Simulation summary

With r2SCAN+rVV10, we obtain for SrRhSb2 (strontium rhodium antimonide) (Cmcm) an energy above hull (E_hull) of 44 meV/atom, an atomisation energy per atom of 4.15 eV atom⁻¹, a DOS at E_F of 0.50 per eV per atom, a bare linear specific-heat coefficient γ_b of 4.76 mJ/(mol K²), a calculated density of 7.03 g cm⁻³ and a formation enthalpy with spin-orbit coupling of -0.809 eV atom⁻¹.

Calculations on intermetallic Ni2Ru4Pt3 (C2/m) with r2SCAN meta-GGA yield an energy above hull (E_hull) of 97 meV/atom, an atomisation energy per atom of 5.70 eV atom⁻¹, a DOS at E_F of 0.86 per eV per atom, a bare linear specific-heat coefficient γ_b of 18.18 mJ/(mol K²), a calculated density of 15.14 g cm⁻³ and a formation enthalpy with spin-orbit coupling of 0.027 eV atom⁻¹.

Calculations on intermetallic CeCuAl3 (I4mm) with r2SCAN meta-GGA yield an energy above hull (E_hull) of 0.0 meV/atom, an atomisation energy per atom of 4.22 eV atom⁻¹, a DOS at E_F of 0.36 per eV per atom, a bare linear specific-heat coefficient γ_b of 4.30 mJ/(mol K²) and a calculated density of 4.98 g cm⁻³.

Calculations on YbCd2 (P63/mmc) with r2SCAN meta-GGA yield an energy above hull (E_hull) of 5 meV/atom, an atomisation energy per atom of 1.75 eV atom⁻¹, a DOS at E_F of 0.72 per eV per atom, a bare linear specific-heat coefficient γ_b of 5.07 mJ/(mol K²), a calculated density of 9.12 g cm⁻³ and a formation enthalpy with spin-orbit coupling of -0.360 eV atom⁻¹.